First-principles data

[DFT (r2SCAN)] Ag3PbF7 (Cm): energy above hull (E_hull) = 29 meV atom⁻¹, atomization energy per atom = 3.22 eV/atom, crystal density = 6.75 g/cm^3, heat of formation with spin-orbit effects included = -1.588 eV/atom
[r2SCAN+rVV10] CsSrLaBr6 (P-31c): energy above hull (E_hull) = 79 meV atom⁻¹, atomization energy per atom = 3.99 eV/atom, crystal density = 3.59 g/cm^3
[r2SCAN+rVV10] C12H14N2O5 (P-1): energy above hull (E_hull) = 256 meV atom⁻¹, atomization energy per atom = 4.82 eV/atom, crystal density = 1.52 g/cm^3
[DFT (r2SCAN)] BaRuZnH6 (P312): energy above hull (E_hull) = 50 meV atom⁻¹, atomization energy per atom = 2.97 eV/atom, crystal density = 4.90 g/cm^3
[DFT (r2SCAN)] NaCd2F5 (Cmcm): energy above hull (E_hull) = 56 meV atom⁻¹, atomization energy per atom = 3.50 eV/atom, crystal density = 4.28 g/cm^3
[r2SCAN+rVV10] Ag6I5Cl (P3m1): energy above hull (E_hull) = 23 meV atom⁻¹, atomization energy per atom = 2.61 eV/atom, crystal density = 5.97 g/cm^3, heat of formation with spin-orbit effects included = -0.302 eV/atom
[r2SCAN+rVV10] TlAg2InBr6 (R3): energy above hull (E_hull) = 41 meV atom⁻¹, atomization energy per atom = 2.76 eV/atom, crystal density = 5.67 g/cm^3, heat of formation with spin-orbit effects included = -0.713 eV/atom
[r2SCAN+rVV10] olivine-type Ca2GeS4: energy above hull (E_hull) = 0.0 meV atom⁻¹, atomization energy per atom = 4.58 eV/atom, crystal density = 2.66 g/cm^3; vs experimental value: density = 2.58 g/cm³ (orthorhombic)
[r2SCAN+U] CuAs2O6 (C2/c): energy above hull (E_hull) = 30 meV atom⁻¹, crystal density = 4.48 g/cm^3
[r2SCAN+U] MnCr(PO4)2 (P1): energy above hull (E_hull) = 79 meV atom⁻¹, crystal density = 3.53 g/cm^3
[DFT (r2SCAN)] Ga2GeO4 (Ama2): energy above hull (E_hull) = 124 meV atom⁻¹, atomization energy per atom = 4.75 eV/atom, crystal density = 4.46 g/cm^3
[DFT (r2SCAN)] YbP5O14 (C2/c): energy above hull (E_hull) = 0.0 meV atom⁻¹, atomization energy per atom = 5.41 eV/atom, crystal density = 3.61 g/cm^3, heat of formation with spin-orbit effects included = -2.477 eV/atom